{"compound": "SrHF", "space_group": "P-62m", "method": "r2SCAN, quasi-harmonic to first order, at constant pressure", "C_p(300 K) from r2SCAN [J/(mol K)]": 55.2}
{"compound": "high-pressure delta-V2O5", "method": "r2SCAN, quasi-harmonic to first order, at constant pressure, with the electrons' part, if any", "C_p(300 K) from r2SCAN [J/(mol K)]": 124.6, "experiment": "V2O5 (Pmmn): heat capacity 127.7 J/(mol K) (298 K)"}
{"compound": "NbB2", "space_group": "R-3m", "method": "r2SCAN, quasi-harmonic to first order, at constant pressure", "C_p(300 K) from r2SCAN [J/(mol K)]": 48.9, "experiment": "NbB2 (hexagonal, P6/mmm): heat capacity 48 J/(mol K)"}
{"compound": "Ca4U2O9", "space_group": "Cc", "method": "r2SCAN, quasi-harmonic to first order, at constant pressure, with the electrons' part, if any", "C_p(300 K) from r2SCAN [J/(mol K)]": 312}